compound & space group & functional & remark & result \\
\hline
WTc3O12 & Im-3m, #229 & r2SCAN & - & cell volume V 421.8 Å³; number of atoms in the cell 32 \\
Mg6RhAg & I4/mmm, #139 & PET-OMat-S (machine-learned potential) & - & cell volume (16 atoms) 311.5 Å³ \\
SrGaSiH & P3m1 & PBEsol & - & cell volume 72.07 Å³; number of atoms in the cell 4; volume per atom 18.02 Å³ \\
Nb5Ir4Rh & P4/mmm, #123 & r2SCAN & - & volume of the unit cell (10 atoms) 158.0 Å³; volume per atom 15.80 Å³ \\
Ba2RuO5 & I4mm, #107 & r2SCAN & - & unit cell volume (16 atoms) 278.9 Å³ \\
LiY6S8 & Fm-3m, #225 & r2SCAN & - & unit cell volume (60 atoms) 1322 Å³ \\
Ag5Li & Pmmm, #47 & HSE06 & - & unit cell volume (6 atoms) 104.1 Å³; volume per atom 17.35 Å³ \\
C20H13Br2Sb & P-1, #2 & PET-OMat-S+D3(BJ) (machine-learned potential) & doubtful: it relaxed to a cell whose proportions differ from the given one's by over 8% & volume of the unit cell 843.6 Å³; number of atoms in the cell 72; volume per atom 11.72 Å³ \\
Pb2CGe & P3m1, #156 & PBE+D3(BJ) & - & conventional cell volume 101.7 Å³; number of atoms in the cell 4 \\
Al5P4Sb & Imm2, #44 & MACE-MPA-0 (machine-learned potential) & - & volume of the unit cell 443.6 Å³; number of formula units Z 2; volume per atom 22.18 Å³ \\
plumbic oxide (PbO2) & I41/amd, #141 & r2SCAN & - & unit cell volume 192.1 Å³; number of formula units Z 4 \\
BiSbSTe2 & Cm, #8 & r2SCAN & - & unit cell volume 645.3 Å³; number of formula units Z 4; volume per atom 32.26 Å³ \\
Mn2Rh3As & Immm, #71 & r2SCAN & - & conventional cell volume (24 atoms) 333.6 Å³; volume per atom 13.90 Å³ \\
antifluorite disodium telluride & - & LDA & - & cell volume V (12 atoms) 360.1 Å³; volume per atom 30.01 Å³ \\
Ba2Fe4P3As & Amm2, #38 & PBE & - & cell volume V 367.6 Å³; number of formula units Z 2 \\
LaYO4 & Cm, #8 & HSE06 & - & cell volume V 168.6 Å³; number of atoms in the cell 12 \\
MnFe3Co2 & Pm, #6 & MEAM (force field) & - & cell volume V (6 atoms) 69.29 Å³ \\
inverse Heusler Mn2CoSi & - & HSE06 & doubtful & unit cell volume (Z = 4) 204.7 Å³; volume per atom 12.80 Å³ \\
FePd2Cu & P4/mmm, #123 & optPBE-vdW & - & unit-cell volume 55.85 Å³; number of formula units Z 1; volume per atom 13.96 Å³ \\
elemental iron (Fe) & Fm-3m, #225 & EAM (force field) & - & unit-cell volume 48.96 Å³; number of atoms in the cell 4 \\
LuGaN2 & P3m1, #156 & HSEsol & - & unit cell volume (4 atoms) 50.24 Å³ \\
Sr16MoSi7O32 & P1 & PBEsol & - & unit cell volume (56 atoms) 787.9 Å³; volume per atom 14.07 Å³ \\
TaAg5 & P-62m, #189 & r2SCAN & doubtful & cell volume 102.9 Å³; number of atoms in the cell 6 \\
BiMnTeO6 & C2, #5 & r²SCAN+U & - & unit cell volume (18 atoms) 236.0 Å³ \\